Computed values

| compound | space group | system | method | remark | result |
|---|---|---|---|---|---|
| RbCaSbI6 | P312, trigonal | - | GGA-PBEsol | - | minimum optical phonon frequency ω_min at the Γ point (imaginary modes negative) 11.28 cm⁻¹; mean electronic dielectric constant ε_∞ 4.158; n_∞ (orientational average) 2.039; double refraction (n_e − n_o) -0.182 |
| CsCdCmSe3 | Cmcm, orthorhombic | - | r²SCAN+rVV10 shifted to the HSE06 gap | - | direct absorption onset at α = 1 μm⁻¹ 3.09 eV; calculated absorption edge offset above E_g 0.08 eV; direct absorption onset at α = 10 μm⁻¹ 3.38 eV; linear absorption coefficient (direct transitions, 589 nm) 0.00 per μm; η_max of an ideal 0.5 μm thick solar cell (direct transitions only) 3.7 % |
| Ba2Pd4GaGe3 | P-4m2 | - | r²SCAN | - | bandwidth of hyperbolic dispersion 0.00 eV; average interband contribution to Im(ε) in the 800–2500 nm range 40 |
| MgCdSe2 | Cm, monoclinic | - | r²SCAN | - | powder SHG coefficient 6.41 pm/V; largest second-harmonic generation d coefficient for all-parallel polarisations 12.2 pm/V; Miller coefficient 0.090 pm/V |
| Sr3MgGa2 | P4/mmm | - | r²SCAN | - | volume 31.5 Å3/atom |
| ZrGeTe | P4/nmm, tetragonal | neutral tellurium vacancy defect (VTe), Te-rich limit | r²SCAN | - | formation energy before relaxation 3.40 eV |
| KCa2ReN4 | Pmn21, orthorhombic | - | r²SCAN | - | E_form -0.92 eV/atom |
| double perovskite Sr2NdBiO6 | - | (010) surface plane | r²SCAN | - | surface energy σ 1.11 J m⁻² |
| Sr2GeSe3 | C2/c, monoclinic | - | r²SCAN+rVV10 | - | crystallographic density D_x 4.73 g/cm3 |
| Mg2O(SO4) | C2/m, monoclinic | - | r²SCAN | - | main component V_zz of the EFG tensor at S -1.06 ×10²¹ V/m²; asymmetry parameter η of the S EFG tensor 0.69; S NQCC (absolute value) 1.78 MHz; maximum sulfur nuclear quadrupole resonance (NQR) frequency 0.956 MHz |
| ScTi5N4 | C2/m, monoclinic | - | r²SCAN | - | bandwidth of hyperbolic dispersion 0.00 eV; average interband contribution to Im(ε) in the 800–2500 nm range 31 |
| CuMnP2S6 | C2, monoclinic | - | r²SCAN+rVV10 | - | single-crystal elastic constant C44 7.7 GPa; single-crystal elastic constant C55 7.6 GPa; single-crystal elastic constant C66 26.4 GPa; single-crystal elastic constant C15 3.0 GPa; single-crystal elastic constant C25 -1.4 GPa; single-crystal elastic constant C35 0.1 GPa |
| BaSrSn | Pnma | - | r²SCAN | - | vibrational contribution to the free energy at 50 K 13 meV per atom; vibrational contribution to the free energy at 100 K 3 meV per atom; vibrational contribution to the free energy at 200 K -33 meV per atom; vibrational contribution to the free energy at 298 K -80 meV per atom; vibrational contribution to the free energy at 600 K -271 meV per atom; vibrational contribution to the free energy at 1000 K -584 meV per atom |
| cubic Sc2O3 | Ia-3 | Si on Sc's site next to Si on Sc's site | HSE | some electrons of Si_Sc–Si_Sc(-4) may be the host's own | binding energy E_b for Fermi level at the conduction band minimum (positive means attraction) 1.19 eV |
| Y8PTe4Se3 | R-3m, rhombohedral | - | r²SCAN+rVV10 | - | single-crystal elastic constant C11 126 GPa; single-crystal elastic constant C12 42.0 GPa; single-crystal elastic constant C13 55.2 GPa; single-crystal elastic constant C33 117 GPa; single-crystal elastic constant C44 59.9 GPa; single-crystal elastic constant C14 -24.9 GPa |
| K2NiF4-type Ba2ZrO4 | - | +1.5% shear, axes [001] and [100] | HSE | doubtful | electron effective mass m* 0.53 m0 |
| Ra2AgO3 | Immm, orthorhombic | - | r²SCAN | - | N(E_F) 0.10 per eV per atom |
| Sr3Pt7In2 | R-3m, rhombohedral | - | r²SCAN | - | interband ε_2 at 0.5 eV 61; interband ε_2 at 0.75 eV 55; interband ε_2 at 1 eV 51; interband ε_2 at 1.25 eV 35; interband ε_2 at 1.5 eV 22; interband ε_2 at 2 eV 18 |
| BaPbI4 | C2/m | - | HSE | - | calculated E_g^dir 3.55 eV; calculated SOC-corrected band gap 2.76 eV; calculated spin-orbit-corrected direct band-gap energy 2.85 eV |
| Mg2VO3 | P-3m1 | (10-10) surface, ending in MgO over VO | r²SCAN+U | - | E_CBM − E_SS (lowest unoccupied surface state) 1.67 eV; scalar surface stress ½ Tr f (positive if tensile) 0.4 N/m |
| ZrCu3Al2 | P6/mmm, hexagonal | - | r²SCAN | - | μ_0M_s 0.069 T; spin polarization ratio at the Fermi level 0.0 % |
| CrIr4 | I4/m, tetragonal | - | r²SCAN | - | B_0 314 GPa |
| C7H5AgN4 | P21/c | - | r²SCAN+rVV10 | - | hole effective mass at 12 degrees from the crystallographic c direction 16 m0; hole effective mass along the b axis 48 m0 |
| Pb2HgO2Cl2 | C2/m, monoclinic | - | r²SCAN+rVV10 | - | volume 21.5 Å3/atom |
| C10H30N4NiO6 | P-1, triclinic | - | r²SCAN+rVV10 | - | opposite-spin valence band edge below the VBM 0.85 eV; onset of opposite-spin states above the bottom of the conduction band 0.68 eV |
| CV2 | P-3m1 | +1.2% uniaxial strain along [11-20] | LDA | doubtful: the cells may differ in a second way, such as a distortion that only some of them made, so their differences needn't come from the stated change | minimum optical phonon frequency ω_min at the Γ point (imaginary modes negative) 255.4 cm⁻¹ |
| Zr3NbZn2 | Cmmm, orthorhombic | - | r²SCAN | - | 4d-projected electron count per Zr site in the occupied bands 3.3; mean energy of the filled zirconium 4d states measured from the Fermi level -1.49 eV; 4d-projected electron count per Nb site in the occupied bands 4.5; mean energy of the filled niobium 4d states measured from the Fermi level -1.27 eV; 3d-projected electron count per Zn site in the occupied bands 9.9; mean energy of the filled zinc 3d states measured from the Fermi level -7.12 eV |
| zinc-blende ZnS | - | silicon–vacancy pair moving on the zinc sublattice, q=0 | r²SCAN | - | ΔE_m for 3D migration 2.27 eV; highest TS energy among impurity hops 2.27 eV |
| ordered scheelite-type bismuth iron molybdate | - | - | BLYP | - | calculated bandgap 1.30 eV |
| BaCaZnTe3 | Cmcm, orthorhombic | holes | r²SCAN+SOC | - | maximum power factor divided by relaxation time at 300 K 4.9 ×10¹⁰ W/(m K² s); maximum power factor divided by relaxation time at 600 K 14 ×10¹⁰ W/(m K² s); maximum power factor divided by relaxation time at 900 K 24 ×10¹⁰ W/(m K² s) |
| KTlTiO3 | C2/c, monoclinic | - | r²SCAN | - | volume 17.3 Å3/atom |
| BaSr5S6 | C2/m, monoclinic | 600 K | r²SCAN+rVV10 | - | a-axis lattice thermal conductivity 3.2 W/(m·K); lattice contribution to the b-axis thermal conductivity 3.1 W/(m·K); c-axis lattice thermal conductivity 3.4 W/(m·K) |